Simulation summary

We ran HSE06 hybrid DFT on the fluorine-vacancy pair (FO–VO) in θ-Al₂O₃ (#12) and found that its binding energy of the complex (positive = bound) for p-type limit, EF = Ev is -0.73 eV, its binding energy of the complex (positive = bound) for EF = Ev + Eg/2 is 0.21 eV, its binding energy of the complex (positive = bound) for n-type limit, EF = Ec is 0.68 eV and its binding energy of the complex (positive = bound) for neutral pair from neutral constituents is 0.83 eV. We ran HSE06 hybrid DFT on the vacancy-vacancy pair (VO–VY) in cubic Y₂O₃ (remark: the host may rearrange around v_O–v_Y(+3); the host may rearrange around v_Y(+2); a lower state of v_Y(+2) may be missing) and found that its binding energy of the complex (positive = bound) for Fermi level at the host's own trapped hole's level is 0.61 eV. We ran r2SCAN meta-GGA on the iron-sulfur pair (FeGa–SO) in β-Ga₂O₃ and found that its binding energy of the complex (positive = bound) for Fe_Ga⁰ + S_O²⁺ ⇌ (Fe_Ga–S_O)²⁺ is 0.15 eV, its binding energy of the complex (positive = bound) for Fe_Ga⁰ + S_O⁰ ⇌ (Fe_Ga–S_O)⁰ is 0.04 eV and its binding energy of the complex (positive = bound) for Fe_Ga⁻ + S_O⁰ ⇌ (Fe_Ga–S_O)⁻ is 0.21 eV. We ran HSE06 hybrid DFT on Sr on Hf's site next to interstitial F in monoclinic HfO2 (P21/c) (remark: Sr_Hf–F_i can rearrange into a lower defect; F_i can rearrange into a lower defect) and found that its binding energy of the complex (positive = bound) for EF = Ev + Eg/2 is 0.36 eV and its binding energy of the complex (positive = bound) for n-type limit, EF = Ec is 0.36 eV. When the sulfur-silicon pair (SN–SiAl) in wurtzite AlN (#186) is calculated with HSE06 hybrid DFT, the binding energy of the complex (positive = bound) for p-type limit, EF = Ev is -0.68 eV, the binding energy of the complex (positive = bound) for EF = Ev + Eg/2 is -0.68 eV, the binding energy of the complex (positive = bound) for n-type limit, EF = Ec is 1.60 eV and the binding energy of the complex (positive = bound) for neutral pair from neutral constituents is 1.72 eV. When the carbon-fluorine pair (C_O–Fᵢ) in α-quartz SiO₂ (#154) is calculated with HSE06 hybrid DFT (remark: C_O–F_i(-3) can rearrange into a lower defect; C_O–F_i(-3) may not be converged; C_O–F_i can rearrange into a lower defect; F_i can rearrange into a lower defect), the binding energy of the complex (positive = bound) for C_O²⁻ + Fᵢ⁻ ⇌ (C_O–Fᵢ)³⁻ is -0.83 eV. We ran PBE0 on the boron-oxygen pair (B_Si–Oᵢ) in β-Si₃N₄ (remark: the host may rearrange around B_Si–O_i(-3); B_Si–O_i can rearrange into a lower defect; the host may rearrange around O_i(-2)) and found that its binding energy of the complex (positive = bound) for B_Si⁻ + Oᵢ²⁻ ⇌ (B_Si–Oᵢ)³⁻ is -0.50 eV. When the indium-silicon pair (InGa–SiAs) in zinc-blende GaAs is calculated with HSE06 hybrid DFT (remark: In_Ga–Si_As(0) may not be converged), the binding energy of the complex (positive = bound) for In_Ga⁰ + Si_As⁻ + h⁺ ⇌ (In_Ga–Si_As)⁰ is 0.03 eV. When the silicon-hydrogen pair (Si_Ge–Hᵢ) in hexagonal GeO₂ is calculated with r2SCAN meta-GGA (remark: the host may rearrange around Si_Ge–H_i(-1); the host may rearrange around H_i(-1)), the binding energy of the complex (positive = bound) for Si_Ge⁰ + Hᵢ⁻ ⇌ (Si_Ge–Hᵢ)⁻ is -0.01 eV. When the calcium-magnesium pair (CaZr–MgZr) in monoclinic ZrO₂ (#14) is calculated with PBE0 (remark: the host may rearrange around Ca_Zr–Mg_Zr(-2)), the binding energy of the complex (positive = bound) for Ca_Zr²⁻ + Mg_Zr⁰ ⇌ (Ca_Zr–Mg_Zr)²⁻ is 0.77 eV.